Calculated properties

DyRh3B (Pm-3m); r2SCAN; occupation n_5d per Dy atom: 2.0; band center ε_5d − E_F of occupied Dy states: -2.68 eV; occupation n_4d per Rh atom: 8.3; band center ε_4d − E_F of occupied Rh states: -2.57 eV; occupation n_2p per B atom: 2.4; band center ε_2p − E_F of occupied B states: -4.37 eV
hexagonal AuIrS2 (P6_3/mmc, no. 194); r2SCAN; occupation n_5d per Au atom: 9.6; occupied Au 5d band center relative to the valence band maximum: -3.21 eV; occupation n_5d per Ir atom: 7.6; occupied Ir 5d band center relative to the valence band maximum: -2.72 eV; occupation n_3p per S atom: 4.4; occupied S 3p band center relative to the valence band maximum: -4.46 eV
orthorhombic RbKBeH4 (Cmcm, no. 63); r2SCAN; occupation n_4p per Rb atom: 6.0; occupied Rb 4p band center relative to the valence band maximum: -9.69 eV; occupation n_3p per K atom: 6.0; occupied K 3p band center relative to the valence band maximum: -12.65 eV; occupation n_1s per H atom: 1.2; occupied H 1s band center relative to the valence band maximum: -1.13 eV
triclinic Fe(CO3)(SO4) (P-1, no. 2); r²SCAN+U+rVV10; occupation n_3d per Fe atom: 5.6; occupied Fe 3d band center relative to the valence band maximum: -5.65 eV; occupation n_2p per C atom: 1.3; occupied C 2p band center relative to the valence band maximum: -5.14 eV; occupation n_3p per S atom: 1.2; occupied S 3p band center relative to the valence band maximum: -6.40 eV
CsBeScTe3 (Cmcm); r²SCAN+rVV10; occupation n_5p per Cs atom: 6.0; occupied Cs 5p band center relative to the valence band maximum: -8.94 eV; occupation n_3d per Sc atom: 1.7; occupied Sc 3d band center relative to the valence band maximum: -2.38 eV; occupation n_5s per Te atom: 1.7; occupied Te 5s band center relative to the valence band maximum: -10.88 eV
tetragonal BaYMn2O5 (P4/mmm, no. 123); r²SCAN+U; occupation n_2p per O atom: 5.1; band center ε_2p − E_F of occupied O states: -4.16 eV
triclinic C14H14O6 (P-1, no. 2); r²SCAN+rVV10; occupation n_2p per C atom: 2.6; occupied C 2p band center relative to the valence band maximum: -5.60 eV; occupation n_1s per H atom: 0.6; occupied H 1s band center relative to the valence band maximum: -5.67 eV; occupation n_2p per O atom: 4.4; occupied O 2p band center relative to the valence band maximum: -4.84 eV
tetragonal Sc2CoAgC (P4/mmm, no. 123); r2SCAN; occupation n_2p per C atom: 3.5; band center ε_2p − E_F of occupied C states: -3.80 eV